Crystal  Space group  Method  Remark  Result
monoclinic TlNpWO6  C2/m, No. 12  DFT (r2SCAN)  -  net moment 2.00 μB per formula unit
TlCuAmSe3  Cmcm  r2SCAN+rVV10  -  net magnetic moment per formula unit 0.00 μB
Ce2TeH4  R-3m  hybrid DFT (HSE06)  another spin order may be lower  magnetic moment per formula unit 2.00 μB
Rb2Pt3S4  Fmmm  DFT (r2SCAN)  -  magnetic moment per formula unit 0.00 μB
tetragonal Al4C2SeS  I-4, No. 82  DFT (r2SCAN)  -  magnetic moment 0.00 μB/formula unit
orthorhombic AuOCl  Pmmn, No. 59  optB86b-vdW  -  total magnetic moment per formula unit 0.00 μB
MgZn2AlN3  R3m  DFT (r2SCAN)  -  total spin moment per formula unit 0.00 μB
orthorhombic Mg31SnTe24S8  Cmm2, No. 35  HSEsol  -  magnetic moment 0.00 μB/formula unit
monoclinic BiPaHfO6  C2/m, No. 12  DFT (r2SCAN)  -  net moment 0.00 μB/formula unit
YMg2NbO6  R3  DFT (r2SCAN)  -  net magnetic moment 0.00 μB/formula unit
Au8WTcSb6F48  P-1  r2SCAN+rVV10  the magnetic order is undecided  total spin moment 3.00 μB per formula unit
rhombohedral CdIn3AsSe4  R3m, No. 160  HSEsol  -  net moment 0.00 μB per formula unit